First-principles data

Mg5GaSn intermetallic (C2/m, #12) was studied in r2SCAN meta-GGA, where its cell volume V (28 atoms) equals 603.1 Å³ and its volume per atom equals 21.54 Å³.

Sc2SbS (R-3m, #166) was studied in r2SCAN meta-GGA, where its cell volume V (hexagonal axes, 12 atoms) equals 255.6 Å³ and its volume per atom equals 21.30 Å³.

Within PET-OMat-S (machine-learned potential), GaAlBi2 intermetallic (I-42d, #122) is found to have a cell volume V of 540.6 Å³ and a number of formula units Z of 4.

lanthanum cobalt bromide (La2Co15Br2) (P-3, #147) was studied in r2SCAN meta-GGA, where its cell volume V (Z = 1) equals 317.3 Å³ and its volume per atom equals 16.70 Å³.

zirconium indium silicide (ZrInSi2) (P4/mmm, #123) was studied in r2SCAN-L, where its cell volume V equals 73.85 Å³, its number of atoms in the cell equals 4 and its volume per atom equals 18.46 Å³.

Within GGA-PBEsol, TiRh4Cd2Al intermetallic (P4/mmm, #123) is found to have a cell volume V of 118.6 Å³ and a number of formula units Z of 1.

HgSiSe (Pmn21) was studied in GGA-PBEsol, where its cell volume V equals 131.9 Å³, its number of atoms in the cell equals 6 and its volume per atom equals 21.99 Å³.

lanthanum cobalt iron oxide (La2CoFeO6) (C2/m, #12) was studied in r2SCAN+U, where its cell volume V equals 237.8 Å³ and its number of atoms in the cell equals 20.

Within r2SCAN meta-GGA, yttrium rhodium arsenide (YRh3As2) (Pmmn, #59) is found to have a cell volume V (36 atoms) of 599.8 Å³.

Y2Pd4Sn (R-3m) was studied in PET-OMat-S (machine-learned potential), where its cell volume V (hexagonal axes, 21 atoms) equals 427.7 Å³.

Within DFT-LDA, Zr2Ir (I4/mcm) is found to have a cell volume V of 231.6 Å³ and a number of formula units Z of 4.

cobalt nickel silicide (Co2NiSi6) (Immm, #71) was studied in GGA-PBE, where its cell volume V equals 232.6 Å³ and its number of atoms in the cell equals 18.

Heusler Ru2HfSn (Fm-3m) was studied in MACE-MPA-0 (a learned potential that was trained on PBE), at its own relaxed structure and not DFT's, where its cell volume V (16 atoms) equals 263.0 Å³.

Ga5P4As (I-4, #82) was studied in GGA-PBE, where its cell volume V equals 427.5 Å³ and its number of formula units Z equals 2.

barium strontium zirconium oxide (BaSrZr2O6) (P4/mmm, #123) was studied in rigid-ion Morse (force field), where its cell volume V (10 atoms) equals 145.8 Å³.

lead hafnium zirconium oxide (Pb3HfZr2O9) (Cmmm, #65) was studied in GGA-PBE, where its cell volume V equals 439.7 Å³ and its number of formula units Z equals 2.